At the r²SCANh level, Lu2O3 [Ia-3] shows a formation energy of -3.88 eV per atom. Measurements on Lu2O3 (Ia-3) find a formation enthalpy of -452.8 kcal/mol, or -3.927 eV/atom (298 K, combustion calorimetry). According to r²SCAN+rVV10, rhombohedral Ce3K4Se8Th [R-3m] has a magnetic moment of 0.24 μB per atom. At the PBEsol level, ZrPd2Cu [Pmmn] shows a lowest optical phonon at the zone centre (negative if imaginary) of 92.53 cm⁻¹. According to r²SCAN+rVV10, monoclinic As3Pd5 [P21/m] has a magnetic moment of 0.00 μB per atom. According to r2SCAN, La3RhGe [Pnma] has a magnetisation of 0.063 T and a spin polarisation at Fermi level of 19 %. At the rev-vdW-DF2 level, rhombohedral HfPtSe6Sn [R3] (under an applied pressure of 4 GPa) shows a volume of 22.4 Å³ per atom. According to Boltzmann equation in PET-MAD, on a structure that the potential relaxed and DFT didn't, rhombohedral AsBGe3Si3 [R3m] (temperature: 300) has a share of the lattice thermal conductivity that is tunnelling between modes at 300 K by the Boltzmann equation in a learned potential of 0.29 %, a share of the heat-carrying phonons' scattering that is by four-phonon collisions at 300 K by the Boltzmann equation in a learned potential of 4.5 %, a free path beyond which half of the heat is carried at 300 K by the Boltzmann equation in a learned potential of 443.3 nm, a lattice thermal conductivity along a at 300 K by the Boltzmann equation in a learned potential of 45.14 W/(m K), a lattice thermal conductivity along b at 300 K by the Boltzmann equation in a learned potential of 45.14 W/(m K) and a lattice thermal conductivity along c at 300 K by the Boltzmann equation in a learned potential of 47.06 W/(m K). According to r²SCAN+rVV10, Fm-3m Au (111) deposited on P4/mmm PdHg (110) has a work of separation of 2.05 J/m², a shortest distance across of 2.69 Å and a contact potential of 0.701 eV.